When Ca1 Pt1 Y1 (C2/m, no. 12) is calculated with DFT (r2SCAN), the formation energy is -0.9 eV/atom.
When Mn1 Pt2 Ta1 (I4/mmm, no. 139) is calculated with DFT (r2SCAN), the states at Fermi level with spin-orbit coupling is 0.33 per eV per atom and the cohesive energy with spin-orbit coupling is 5.94 eV/atom.
When Al3 As3 In2 P2 (Imm2, no. 44) is calculated with DD-r2SCANH+SOC, the calculated band gap is 2.1 eV.
We ran DFT (r2SCAN) on As2 Rb2 Ru1 (Fd-3m, no. 227) and found that its formation energy is -0.1 eV/atom.
When Ag2 Co1 F5 (Pbam, no. 55) is calculated with r2SCAN+U+rVV10, the resistivity times mean free path along worst axis is 153 ×10⁻¹⁶ Ω m² and the spin polarisation of current is -100 %.
We ran hybrid DFT (HSE06) on O 1s in PZT 75/25 (I4mm, no. 107) and found that its binding energy from the valence band top is 526.79 eV.
When Ga2 Hf1 Rh1 (Cmcm, no. 63) is calculated with DFT (r2SCAN), the unscreened plasma energy of free electrons is 4.31 eV, the least unscreened plasma energy over polarisations is 3.32 eV, the lowest plasmon is 17.14 eV, the plasmonic quality −ε1/ε2 at 633 nm is 0.06, the sunlight absorbed by an opaque piece is 45 % and the daylight through a 10 nm film is 29 %.
When Pt1 Rh9 W2 (P4/mmm, no. 123) is calculated with DFT (r2SCAN), the resistivity times mean free path along worst axis is 14.4 ×10⁻¹⁶ Ω m².
When In1 Pt10 Sn1 (C2/m, no. 12) is calculated with PET-MAD-S 1.6 (machine-learned potential), the bulk modulus is 195 GPa.
When PdCuSi (P4/nmm) is calculated with DFT (r2SCAN), the plasma frequency is 6.04 eV, the rms Fermi velocity is 7.40 ×10⁵ m/s, the resistivity times mean free path is 10.9 ×10⁻¹⁶ Ω m², the lowest plasma frequency is 5.86 eV, the highest plasma frequency is 6.37 eV and the resistivity times mean free path along best axis is 10.4 ×10⁻¹⁶ Ω m².
We ran DFT (PBEsol) on Nb2TiO6 (C2/c) and found that its volume is 11 Å³/atom.
When I6 In2 Pb1 Sr1 (R3, no. 146) is calculated with r2SCAN+rVV10, the calculated least direct gap with spin-orbit coupling is 2.01 eV.
We ran DFT (PBEsol) on Al1 N3 Sc2 (C2/c, no. 15) (remark: without LO-TO splitting) and found that its highest zone-center phonon frequency is 681 cm-1.
When RbO(011) grown on rhombohedral Al2O3(0001) is calculated with r2SCAN+rVV10, the work of separation is 1.29 J/m², the shortest distance across is 1.78 Å and the interface dipole is -2.50 eV.
We ran DFT (r2SCAN) on C2 Ti2 V1 (C2/m, no. 12) and found that its mean phonon frequency (Ti) is 290 cm-1, its mean phonon frequency (V) is 263 cm-1 and its mean phonon frequency (C) is 601 cm-1.
We ran DFT (r2SCAN) on barium iodate (C2/c, no. 15) and found that its mean phonon frequency (Ba) is 96 cm-1, its mean phonon frequency (I) is 190 cm-1 and its mean phonon frequency (O) is 400 cm-1.
When BaPd2PtIn4 (R-3m) is calculated with DFT (r2SCAN), the interband ε2 (3 eV) is 8.5 and the interband ε2 (5 eV) is 5.4.
We ran DFT (r2SCAN) on Mg1 Pd1 Y1 (P-62m, no. 189) and found that its plasma energy (a) is 2.8 eV and its plasma energy (c) is 4.2 eV.
When high-temperature monoclinic bismuth(III) phosphate is calculated with DFT (r2SCAN), the strongest Raman line is 230 cm-1, the strongest Raman line percent of area is 54, the strongest Raman line efficiency is 590 ×10⁻⁹ per cm per sr, the total Raman efficiency is 1100 ×10⁻⁹ per cm per sr and the mean electronic permittivity is 3.79.
When Al2 Ta1 Ti5 (Pbam, no. 55) is calculated with DFT (r2SCAN), the states at the Fermi level is 0.76 per eV per atom.
When Fe1 Ge1 P6 (C2/m, no. 12) is calculated with DFT (r2SCAN), the volume is 16 Å³/atom.
We ran DFT (r2SCAN) on Ca2Pd4GeSb3 (P-4m2) and found that its field gradient Vzz (Ca) is 0.73 ×10²¹ V/m², its field gradient's asymmetry (Ca) is 0.30, its quadrupole coupling size (Ca) is 0.725 MHz, its highest NQR line (Ca) is 0.154 MHz, its field gradient Vzz (Ge) is -8.79 ×10²¹ V/m² and its field gradient's asymmetry (Ge) is 0.00.
We ran r2SCAN+rVV10 on Br8 Hg2 K1 Np1 (P-1, no. 2) and found that its magnetisation is 0.11 T.
We ran DFT (r2SCAN) on Ga1 Ni4 Zn5 (C2/m, no. 12) and found that its reflectance (450 nm) is 42 %, its reflectance (550 nm) is 56 %, its reflectance (633 nm) is 64 % and its reflectance (650 nm) is 65 %.